DFT results

AgCdAlTe3 (C2221); r2SCAN, on the structure from HSEsol; electronic permittivity in r2SCAN 7.56
SbAsSe3 (Pnma); r2SCAN, on the structure from r2SCANh; electronic permittivity in r2SCAN 14.72